Computed values

Formula	Symmetry	Theory	Result
intermetallic Fe₃Pd₄Cu	P4/mmm	DFT-r2SCAN	states at the Fermi level per eV per atom of its element (Fe 3d) 0.86; states at the Fermi level per eV per atom of its element (Pd 4d) 0.21; states at the Fermi level per eV per atom of its element (Cu 3d) 0.19
intermetallic SrMnAl₄	Pmma	DFT-r2SCAN	states at the Fermi level per eV per atom of its element (Sr 4d) 0.29; states at the Fermi level per eV per atom of its element (Mn 3d) 0.81; states at the Fermi level per eV per atom of its element (Al 3p) 0.23
intermetallic Pd₂CuZn₉	P-1	DFT-r2SCAN	states at the Fermi level per eV per atom of its element (Pd 4d) 0.16; states at the Fermi level per eV per atom of its element (Cu 3d) 0.068; states at the Fermi level per eV per atom of its element (Zn 3d) 0.006
intermetallic RuPd₃Al₄	P4/mmm	DFT-r2SCAN	states at the Fermi level per eV per atom of its element (Ru 4d) 0.36; states at the Fermi level per eV per atom of its element (Pd 4d) 0.22; states at the Fermi level per eV per atom of its element (Al 3p) 0.24
intermetallic Ca₃Pt₂Sn₇	Cmmm	DFT-r2SCAN	states at the Fermi level per eV per atom of its element (Ca 3d) 0.30; states at the Fermi level per eV per atom of its element (Pt 5d) 0.24; states at the Fermi level per eV per atom of its element (Sn 5s) 0.094; states at the Fermi level per eV per atom of its element (Sn 5p) 0.41
dysprosium rhenium carbide Dy₁₂Re₅C₁₅	P-62m	DFT-r2SCAN	states at the Fermi level per eV per atom of its element (Dy 5d) 0.40; states at the Fermi level per eV per atom of its element (Re 5d) 0.34; states at the Fermi level per eV per atom of its element (C 2p) 0.10
strontium cadmium technetium oxide Sr₂CdTcO₆	P-1	DFT-r2SCAN	states at the Fermi level per eV per atom of its element (Sr 4d) 0.032; states at the Fermi level per eV per atom of its element (Cd 4d) 0.004; states at the Fermi level per eV per atom of its element (Tc 4d) 0.77; states at the Fermi level per eV per atom of its element (O 2p) 0.094
intermetallic Ta₅Mn₄Pd	P4/mmm	DFT-r2SCAN	states at the Fermi level per eV per atom of its element (Ta 5d) 0.31; states at the Fermi level per eV per atom of its element (Mn 3d) 0.23; states at the Fermi level per eV per atom of its element (Pd 4d) 0.25